Simulation summary

r2SCAN predicts that As2Ga4NP [P3m1, No. 156] has a cell volume V of 153.5 Å³ and a number of formula units Z of 1. r²SCAN+rVV10 gives Sb5Sc6Se [C2/m, No. 12] a cell volume V (24 atoms) of 583.4 Å³.